Calculated properties

compound & symmetry & method & result \\
\hline
WFePd6 & P4/mmm & DFT-r2SCAN & largest spin moment within a sphere 3.48 μB \\
CuMn$_3$Pd$_4$ & #69 & DFT-r2SCAN & largest spin moment within a sphere 4.16 μB \\
Ca$_2$MgMn$_2$O$_8$·2H$_2$O & #2 & r2SCAN+U & largest spin moment within a sphere 1.54 μB \\
CuO$_{14}$Po$_2$S$_2$Yb$_2$ & #2 & r2SCAN+U & largest spin moment within a sphere 0.94 μB \\
CoNb$_2$Rh & #123 & DFT-r2SCAN & largest spin moment within a sphere 1.50 μB \\
AlGeMnO$_5$ & #58 & r2SCAN+U & largest spin moment within a sphere 3.30 μB; best other order less best altermagnet -50 meV per magnetic atom \\
Fe$_6$IrPt$_5$ & #71 & DFT-r2SCAN & largest spin moment within a sphere 3.33 μB; best other order less best altermagnet -108 meV per magnetic atom \\
Ag$_2$Ni$_2$O$_6$Sb & #12 & r2SCAN+U & largest spin moment within a sphere 1.53 μB \\